Simulation summary

- Zr2NiPdCu2In2(001) surface (space group P-4m2, tetragonal), a half-occupied layer of PdCu termination above ZrIn: DFT (r2SCAN) surface energy per unit area 1.8 J/m²
- Sc4IrZnGa2 (space group R-3m), (11-20) surface, ending in Sc4IrZnGa2 over Sc4IrZnGa2: DFT (r2SCAN) surface energy per unit area 1.3 J/m²
- La6Sb5Te (space group C2/m), (131) surface, ending in La6Sb5Te over La6Sb5Te: r2SCAN+rVV10 surface energy per unit area 0.7 J/m²
- In3AlN2As2(010) surface (space group Cm, monoclinic), 9.1 Å film: DFT (PBEsol) surface energy per unit area 0.4 J/m²
- LaY2S4(130) surface (space group Cmcm, orthorhombic): DFT (r2SCAN) surface energy per unit area 0.7 J/m²
- LiCaBi(100) surface (space group Pnma, orthorhombic), 7.7 Å film: vdW-DF-C09 (remark: doubtful: it includes the strain energy of another functional's geometry) surface energy per unit area 1.1 J/m²
- CdTe3(211) surface (space group Im-3m, cubic): r2SCAN+rVV10 surface energy per unit area 0.3 J/m²
- La2ZnIn(110) surface (space group P4/mmm, tetragonal), 5.3 Å film: vdW-DF2 (remark: doubtful: it includes the strain energy of another functional's geometry) surface energy per unit area 0.7 J/m²
- Pt2Ag3(101) surface (space group I4/mmm, tetragonal), 8.3 Å film: r2SCAN+SOC (remark: doubtful: it includes the strain energy of another functional's geometry) surface energy per unit area 1.3 J/m²
- Ca5Fe2N4 (space group P4/ncc), (210) surface: DFT (r2SCAN) surface energy per unit area 0.9 J/m²
- TaVO4(101) surface (space group P21212, orthorhombic): r2SCAN+rVV10 surface energy per unit area 1.4 J/m²
- NaAg2In5(100) surface (space group Immm, orthorhombic): DFT (r2SCAN) surface energy per unit area 0.5 J/m²
- Hf3GaSi2(103) surface (space group Cmcm, orthorhombic): DFT (r2SCAN) surface energy per unit area 1.8 J/m²
- W2GeSi3(102) surface (space group P4mm, tetragonal): DFT (r2SCAN) surface energy per unit area 2.2 J/m²
- TiReB(010) surface (space group Cmcm, orthorhombic): DFT (r2SCAN) surface energy per unit area 3.5 J/m²
- Ce5Si3(0001) surface (space group P63/mcm, hexagonal): DFT (r2SCAN) surface energy per unit area 0.9 J/m²
- Ta2Fe3Ge(20-21) surface (space group P63/mmc, hexagonal): DFT (r2SCAN) surface energy per unit area 2.6 J/m²
- Ba2SnTe5(011) surface (space group Pnma, orthorhombic), Ba termination above 2 Te: r2SCAN+rVV10 surface energy per unit area 0.4 J/m²
- Zr4TiIn3 (space group I4/mmm), (100) surface, 8.7 Å film: DFT-LDA (remark: doubtful: it includes the strain energy of another functional's geometry) surface energy per unit area 1.7 J/m²
- Zn2GeO4 (space group Pnma), (210) surface: DFT (r2SCAN) surface energy per unit area 0.8 J/m²
- TiWB2 (space group Pmc21), (010) surface, 4.5 Å film: r2SCAN+SOC surface energy per unit area 4.0 J/m²
- Zr2GeSeS4(0001) surface (space group P3m1, trigonal): DFT (r2SCAN) surface energy per unit area 0.0 J/m²
- boron carbide (B13C2), (12-32) surface: DFT (r2SCAN) surface energy per unit area 3.0 J/m²
- Sr3Ga3N5(21-2) surface (space group P-1, triclinic): DFT (r2SCAN) surface energy per unit area 1.0 J/m²
- tetragonal scheelite BiVO4 (space group I41/a), (001) surface: DFT (r2SCAN) surface energy per unit area 0.4 J/m²
- CaCe2ThN4(100) surface (space group I4/mmm, tetragonal): DFT (r2SCAN) surface energy per unit area 0.8 J/m²
- Mg2Pt4As(001) surface (space group P4/mmm, tetragonal): DFT (r2SCAN) surface energy per unit area 0.5 J/m²
- MgYAuCu(110) surface (space group F-43m, cubic), 4.7 Å film: hybrid DFT (HSE06) (remark: doubtful: it includes the strain energy of another functional's geometry) surface energy per unit area 1.0 J/m²
- Ag4Sn(110) surface (space group I4/m, tetragonal), 9.2 Å film: hybrid DFT (HSE06) (remark: doubtful: it includes the strain energy of another functional's geometry) surface energy per unit area 0.9 J/m²
- CdHg2SSe2 (space group Cmc21), (100) surface, 19.2 Å film: HISS (remark: doubtful: it includes the strain energy of another functional's geometry) surface energy per unit area 0.2 J/m²
- Hg2SnSiAs4 (space group I-4), (100) surface, 6.0 Å film: DFT (r2SCAN) surface energy per unit area 0.5 J/m²
- HgZnTe2(102) surface (space group I-42d, tetragonal), Te termination above Hg2Zn2Te2: r2SCAN+rVV10 surface energy per unit area 0.3 J/m²